DFT results

Formula, Space group, System, Method, Remark, Result
Ac3AlS6, Cmc21, -, r²SCAN+rVV10, -, computed Eg (direct) 2.80 eV; computed Eg^SOC 2.79 eV
K6PuBr8, R-3, -, r²SCAN+rVV10, -, total magnetic moment per atom 0.40 μB per atom
Rb2SrSn2Se4, C2/m, "P_{Se} (7-fold site), substitution level 1/12", r²SCAN, -, substitutional energy 2.31 eV
Mo3MnB4, Pmm2, -, r²SCAN, -, site magnetic moment (max.) 2.64 μB; saturation magnetization 0.40 T; absolute value of the spin polarization at EF 5 %; min(E_non-FM) − EFM 9 meV per magnetic atom
In2Ga5Al, P-1, -, r²SCAN, -, g(EF) 0.34 per eV per atom
(112) TaV2P surface, Cmcm, -, r²SCAN, -, workfunction 4.30 eV
Hf3NiAu2Al3, P-62m, -, r²SCAN, -, Hf 5d electron count per atom (filled states) 3.1; EF-referenced center of mass of the occupied Hf 5d partial DOS -2.55 eV; Ni 3d electron count per atom (filled states) 8.8; EF-referenced center of mass of the occupied Ni 3d partial DOS -2.59 eV; Au 5d electron count per atom (filled states) 9.4; EF-referenced center of mass of the occupied Au 5d partial DOS -5.98 eV
Ag2CuSn, F-43m, -, r²SCAN, -, C11 96.1 GPa; C12 96.5 GPa; C44 39.1 GPa
Cu2PdTe4, Imma, -, r²SCAN, -, avg. Bader vol. (Cu) 15.0 Å3; avg. Bader vol. (Pd) 17.9 Å3; avg. Bader vol. (Te) 30.7 Å3
Ni2VGe, P2_1/m, -, r²SCAN, -, C44 105 GPa; C55 34.2 GPa; C66 98.9 GPa; C15 -10.0 GPa; C25 13.7 GPa; C35 9.4 GPa
V2FeRu3, P4/mmm, -, r²SCAN, -, interband ε2 at 0.5 eV 71; interband ε2 at 0.75 eV 34; interband ε2 at 1 eV 30; interband ε2 at 1.25 eV 47; interband ε2 at 1.5 eV 42; interband ε2 at 2 eV 38
Sc5CrRu6, Immm, -, r²SCAN, -, Drude plasma frequency 5.03 eV; r.m.s. Fermi speed 5.19 ×10⁵ m/s; interconnect figure of merit ρλ 11.5 ×10⁻¹⁶ Ω m²; minimum plasma frequency 4.73 eV; maximum plasma energy ħω_p 5.50 eV; figure of merit ρλ along the optimal transport axis 9.71 ×10⁻¹⁶ Ω m²
K2NpPuBr8, P-1, -, r²SCAN+rVV10, -, E above hull 94 meV atom⁻¹; cohesive energy per atom 3.76 eV atom⁻¹; ρ 4.46 g/cm3; formation energy with SOC -1.865 eV atom⁻¹
LiMgAl4, F-43m, -, OFR2, -, average volume per atom 18.2 Å^3/atom
Cs2AgBiCl6 double perovskite, -, cell and ions relaxed in r2SCAN+rVV10, LC-ωPBE, -, computed Eg (direct) 8.59 eV
Mg3CdTe4, P-43m, -, r²SCAN+rVV10, -, total magnetic moment per atom 0.00 μB per atom
HgPb2Cl4, C2/m, -, HSE06, doubtful: it includes the strain energy of another functional's geometry, formation energy from the elements -0.99 eV atom⁻¹
LaNiO4, P-1, "+2% [001] uniaxial strain, lateral dimensions fixed", PET-OMat-S (machine-learned potential), -, wavenumber of the lowest-lying optical phonon at the Brillouin zone centre (negative if imaginary) 88.78 cm-1
ZrPd4Pt3, Immm, -, r²SCAN, -, Zr 4d electron count per atom (filled states) 2.8; EF-referenced center of mass of the occupied Zr 4d partial DOS -3.58 eV; Pd 4d electron count per atom (filled states) 9.3; EF-referenced center of mass of the occupied Pd 4d partial DOS -2.64 eV; Pt 5d electron count per atom (filled states) 9.0; EF-referenced center of mass of the occupied Pt 5d partial DOS -3.33 eV
Mg2TiRh4Ga, P4/mmm, -, r²SCAN, -, (ρλ)_max (worst transport axis) 21.1 ×10⁻¹⁶ Ω m²
Sc2InSn2, P4/mbm, -, r²SCAN, -, Sn 5s electron count per atom (filled states) 1.3; EF-referenced center of mass of the occupied Sn 5s partial DOS -8.07 eV; Sn 5p electron count per atom (filled states) 3.0; EF-referenced center of mass of the occupied Sn 5p partial DOS -3.20 eV
Cu2ZnSiSe4, Pmn2_1, -, r²SCAN, -, G-modulus 31 GPa; Young modulus 82 GPa
BaNbSbO6, P-31c, N_{O}, r²SCAN with HSE06 band edges, -, 0–0 transition energy for hole capture starting from charge state -1 2.17 eV; lattice relaxation energy for hole capture by the -1 charge state 1.08 eV; mean phonon energy ħω for hole capture at q = -1 54 meV; Huang–Rhys factor (lower bound) for hole capture in the -1 charge state 20.0; classical NMP hole-capture barrier (initial charge state -1) 0.27 eV; emission maximum assuming radiative hole capture by a center of charge -1 1.09 eV
Ag2CoCr2S6, C2/m, -, r²SCAN, -, average volume per atom 19.4 Å^3/atom
SnSiSbTe glass (atomic ratio Sn:Si:Sb:Te = 8:29:9:54), -, -, r²SCAN, a learned potential made the glass, DC dielectric constant 17.796
NiCo4Ge2, R-3m, -1.5% (0001) biaxial strain, BEEF-vdW, -, total magnetic moment per atom 0.29 μB per atom
YScP, I4/mmm, -, r²SCAN, -, Drude plasma frequency 2.98 eV; r.m.s. Fermi speed 2.63 ×10⁵ m/s; interconnect figure of merit ρλ 16.6 ×10⁻¹⁶ Ω m²; minimum plasma frequency 2.40 eV; maximum plasma energy ħω_p 3.24 eV; figure of merit ρλ along the optimal transport axis 14.7 ×10⁻¹⁶ Ω m²
Sr3Zn6Sn5, Pmmn, -, r²SCAN, -, average net Bader charge per Sr atom 1.37 e; average net Bader charge per Zn atom -0.12 e; average net Bader charge per Sn atom -0.67 e
YPd5Ga2, Immm, -, r²SCAN, -, formation energy from the elements -0.71 eV atom⁻¹
"ZnTe (110) [F-43m] deposited on ZrO2 (110) [Fm-3m], coincidence cell 2", -, -, r²SCAN+rVV10 with HSE06 band edges, -, ΔEv (ZnTe relative to ZrO2) 2.47 eV; ΔEc (ZnTe relative to ZrO2) -0.493 eV
(021) CoC4N2H4Cl2 surface, Cmmm, "0.5 Cl (out of C2Cl) termination above 2 H, C2Cl0.5 (out of C2Cl) and CoN2, from the bulk band edges", r²SCAN+rVV10, -, surface IP 6.01 eV
LuOBr, -, "2D sheet, bilayer, 0° twist, Br atop O", SevenNet-l3i5+D3(BJ) (machine-learned potential), -, interlayer binding energy of the bilayer 0.271 J/m2